crystal & space group & system & functional & remark & result \\
\hline
hexagonal LaYPt4In2 & P-6m2 & - & r2SCAN & - & La 5d PDOS at EF (states/eV/La atom) 0.57; La 4f PDOS at EF (states/eV/La atom) 0.063; Y 4d PDOS at EF (states/eV/Y atom) 0.49; Pt 5d PDOS at EF (states/eV/Pt atom) 0.19; In 5s PDOS at EF (states/eV/In atom) 0.061; In 5p PDOS at EF (states/eV/In atom) 0.62 \\
rhombohedral Li2ScPuO6 & R3 & - & r2SCAN+U & - & occupation n_3d per Sc atom 1.1; occupied Sc 3d band centre relative to the VBM -2.55 eV; occupation n_6d per Pu atom 1.7; occupied Pu 6d band centre relative to the VBM -3.37 eV; occupation n_5f per Pu atom 4.7; occupied Pu 5f band centre relative to the VBM -1.89 eV \\
monoclinic Y3IrGe3 & C2/m & - & r2SCAN & - & cell volume per atom 21.2 Å3/atom \\
Ba4PtSi3 & Pmm2 & - & r2SCAN & - & R at λ = 450 nm 41 %; R at λ = 550 nm 40 %; R at λ = 633 nm 40 %; R at λ = 650 nm 40 % \\
Ta0.5V0.5Si2 & P6_222 & random substitutional alloy & r2SCAN & - & ΔEf -0.44 eV atom⁻¹ \\
La3Cu2Zn & Cmmm & - & r2SCAN & - & volume-normalized absorption cross section of a small nanosphere in water (400–700 nm) 21 μm²/μm³; volume-normalized absorption cross section of a small nanosphere in water (700–1350 nm) 6.6 μm²/μm³ \\
tetragonal YAgSb2 & P4/nmm & - & r2SCAN & - & bulk modulus B 70 GPa \\
Fe2P-type Pd2Si (11-21)/tetragonal SnO2 (101) interface & - & - & r2SCAN+rVV10 & this method failed a lab check: work of separation & work of interfacial separation 2.08 J m⁻² \\
monoclinic Li2MnF5 & C2/c & - & r2SCAN+U & - & occupation n_3d per Mn atom 4.8; occupied Mn 3d band centre relative to the VBM -3.44 eV; occupation n_2p per F atom 5.7; occupied F 2p band centre relative to the VBM -3.53 eV \\
tetragonal Sc2ZrIr3 & P4/mmm & - & r2SCAN & - & modulus of elasticity in shear 76.0 GPa; Young's modulus E 200 GPa; Poisson's ratio σ 0.31; ρ 12.3 g/cm^3; inverse volume compressibility 178 GPa; elastic anisotropy (universal index) 0.06 \\
MgCuP & Pnma & Zn on Cu's site, in the growth that favours it most & r2SCAN with HSE06 band edges & further charges may be stable & formation energy with the Fermi level at midgap 0.69 eV \\
VSeBr & C2/m & - & r2SCAN+rVV10 & - & Curie temperature 271 K; mean-field critical temperature 1230 K; Curie–Weiss temperature 1230 K; magnon bandwidth 589 meV \\
orthorhombic PdGe2 & Cmce & ε_[001] = +4.5%, uniaxial & HSE06 & - & density of states N(E) averaged over approximately EF ± 0.4 eV 0.311 states/eV per atom; E(ε) − E(0) 13.59 meV/atom; uniaxial stress (+ tensile, − compressive) 5.347 GPa \\
cubic Rb2SBr6 & Fm-3m & - & r2SCAN+rVV10 & - & bulk/shear modulus ratio 1.84; longitudinal wave speed cL 2.77 km s⁻¹; S-wave velocity VS 1.56 km s⁻¹; mean acoustic wave velocity 1.73 km s⁻¹; TD 165 K; minimum phonon thermal conductivity 0.33 W/m-K \\
hexagonal CaAgBi & P6_3mc & calcium monovacancy & r2SCAN+rVV10 with HSE06 band edges & - & (0/−) CTL above the VBM 0.00 eV; (0/−) CTL below the CBM 0.12 eV; (−/2−) CTL above the VBM 0.02 eV; (−/2−) CTL below the CBM 0.11 eV \\
bridgmanite (MgSiO3) & - & excess electron self-trapped as a small polaron & r2SCAN & - & energy gain of the trapped state over the delocalized state 0.03 eV; energy level below the conduction band minimum 2.73 eV; energy cost of the lattice distortion 2.70 eV \\